Calculated properties

Compound	Symmetry	System	Method	Remark	Result
Li5 Na1 Po2 Te1	Imm2, No. 44	-	optB88-vdW	doubtful: the cell isn't fully relaxed	formation energy -1.0 eV per atom
Ir/CdZnTe2(110) interface	-	-	r2SCAN with HSE06 band edges	this method failed a lab check: a barrier's change between two contacts on one III–V crystal; this method failed a lab check: a barrier's change between two nitrides or other such compounds on Si or Ge	electron barrier 0.63 eV; hole barrier 0.84 eV
Bi2O2Se(112) [I4/mmm] with a RbF(100) [Fm-3m] overlayer	-	-	r2SCAN+rVV10 with HSE06 band edges	-	valence offset (film less substrate) -3.53 eV; conduction offset (film less substrate) 3.26 eV
Cu2 Ge4 Ir2 La3	Immm, No. 71	-	r²SCAN	-	resistivity times mean free path along worst axis 20.2 ×10⁻¹⁶ Ω m²
La1 Mn1 N2	Pmmn, No. 59	-	r2SCAN with spin–orbit coupling	-	magnetic anisotropy constant 0.18 MJ/m³; magnetic anisotropy energy 0.062 meV per magnetic atom
CdAt2	R-3m	neutral At-on-Cd antisite (site 1 of 2), 24-atom cell	rev-vdW-DF2	doubtful: the moment doesn't fit the electron count, so bands are partly filled on this k-mesh	net spin moment of the cell 0.556 μB; largest spin moment on one atom 0.180 μB
Na3NpCl6	R-3	-	r2SCAN+rVV10	-	sizes of spin moments (with spin-orbit coupling, Np) 3.57 μB; net spin moment (with spin-orbit coupling) 3.88 μB per formula unit
Al2 Ca4 O11 Si2	R-3c, No. 167	-	r2SCAN+rVV10	-	bulk modulus 162 GPa
Ag3 Zn4	I4/mmm, No. 139	-	r²SCAN	-	mean Bader charge (Ag) -0.16 e; mean Bader charge (Zn) 0.12 e
Nd2 Sb1	I4/mmm, No. 139	-	r2SCAN+rVV10	-	plasma frequency 2.97 eV; rms Fermi velocity 3.47 ×10⁵ m/s; resistivity times mean free path 22.1 ×10⁻¹⁶ Ω m²; lowest plasma frequency 2.03 eV; highest plasma frequency 3.34 eV; resistivity times mean free path along best axis 18.4 ×10⁻¹⁶ Ω m²
C1 Hf1 Mn1	P-62m, No. 189	-	PBEsol+DMFT	-	largest lasting moment of a d shell in the paramagnet 0.306 μB; largest instantaneous moment of a d shell 1.839 μB; mass enhancement of the quasiparticles 1.337
CoFe2Se4	C2/m	dilute Mo solute	r²SCAN	it replaces Fe; with a chemical potential of -0.56 eV for the replaced atom	heat of solution from its element -0.91 eV
P2 Se1 Y3	I4/mmm, No. 139	-	r²SCAN	-	nearest neighbours (Y–P) 2.80 Å; nearest neighbours (Y–Se) 2.85 Å
As1 Bi1 O3	P21/m, No. 11	-	r2SCAN+rVV10	-	electron density of states mass 0.74 m_e; effective density of conduction states at 300 K 1.6e+19 per cm³; distance to the next conduction band 1.22 eV; hole mass 1.8 m_e; hole density of states mass 2.4 m_e; effective density of valence states at 300 K 9.3e+19 per cm³
rubidium beryllium fluoroborate	R32, No. 155	-	r²SCAN	-	rms displacement at 298 K (O, c) 0.159 Å; rms displacement at 298 K (O, perpendicular to c) 0.064 Å; rms displacement at 298 K (F, c) 0.121 Å; rms displacement at 298 K (F, perpendicular to c) 0.148 Å
Ni2 Rh1 Ti1	P4/mmm, No. 123	-	r²SCAN	-	shear modulus 113 GPa; Young's modulus 290 GPa